Ti4NiCu (space group P4/mmm, #123) by DFT (PBEsol) -> volume of the conventional unit cell (6 atoms) 86.90 Å³, volume per atom 14.48 Å³
CsNa2RhCl6 (space group R-3, #148) by DFT (PBEsol) -> conventional cell volume (hexagonal axes, 30 atoms) 905.2 Å³
BaNiO3 (space group P63mc) by DFT (r2SCAN) (remark: doubtful) -> volume of the unit cell (10 atoms) 132.1 Å³, volume per atom 13.21 Å³
PaOI2 (space group R3m, #160) by r2SCAN+rVV10 -> conventional cell volume (hexagonal axes, Z = 3) 325.3 Å³
PdGa2Se4 (space group P21/c) by r2SCAN+rVV10 -> volume of the unit cell 343.7 Å³, number of atoms in the cell 14
PdGe2 (space group Pa-3, #205) by r2SCAN+rVV10 -> unit-cell volume 220.8 Å³, number of atoms in the cell 12, volume per atom 18.40 Å³
TaNi4Al3 (space group P4/mmm) by DFT (r2SCAN) -> volume of the conventional unit cell 98.36 Å³, number of atoms in the cell 8
ZrTiMo (space group P4/nmm, #129) by DFT (r2SCAN) -> volume of the unit cell 110.8 Å³, number of atoms in the cell 6
Hf4ZrS9Se (space group P3m1, #156) by rev-vdW-DF2 -> cell volume 335.1 Å³, number of atoms in the cell 15
Sr2N2H (space group C2/c, #15) by HISS -> unit cell volume 354.9 Å³, number of formula units Z 4, volume per atom 17.75 Å³
Ca2FeO3Br (space group P4/nmm, #129) by r2SCAN+U+rVV10 -> unit-cell volume (Z = 2) 215.5 Å³, volume per atom 15.39 Å³
NiCo2Ge2 (space group P4/mbm, #127) by SG4 -> unit cell volume (Z = 2) 118.5 Å³, volume per atom 11.85 Å³